With PET-OMAD-S (machine-learned potential), we obtain for Sc3HfZr2P6 [C2/m] a volume of the conventional unit cell of 427.7 Å³ and a number of formula units Z of 2.